Calculated properties

crystal	symmetry	system	method	result
Zn2NI	Pnma	-	HSE06	computed minimum direct band gap 3.05 eV
CaSc4O6	Cmcm	-	r2SCAN+rVV10	ρ 4.15 g/cm³; signed distance to the hull of all other phases (positive above) 44 meV atom⁻¹; cohesive energy of the solid 6.82 eV/atom; total DOS at the Fermi energy 0.31 per eV per atom
ZrAgIn	Pnma	-	r2SCAN	ΔEf -0.17 eV/atom
stannite CuZn2InS4 (100)	I-42m	13.6 Å film	r2SCAN	E_vac − E_CBM 3.67 eV
CsNa2H3	Immm	-	SevenNet-l3i5 (machine-learned potential)	average volume per atom 20.5 Å3/atom
BaPt2InGa	P4/nmm	-	r2SCAN	CIELAB lightness 82; a* coordinate in CIELAB color space -1; colour coordinate b* 16; CIELAB chroma C* 16
arsenopyrite-type FeSbS	-	at 300 K	r2SCAN	κph 17 W m-1 K-1; lattice thermal conductivity κl in the absence of isotopic disorder 17 W m-1 K-1; lattice thermal conductivity of a polycrystal with 100 nm grains 7.4 W m-1 K-1; phonon thermal diffusivity 7.5 mm²/s; CV per unit volume 2.21 MJ/(m³ K); Cv-weighted anharmonic phonon linewidth as % of frequency 0.42
Sb2S3	C2/m	-	r2SCAN+rVV10	⟨V_Bader⟩(Sb) 22.0 Å3; ⟨V_Bader⟩(S) 27.8 Å3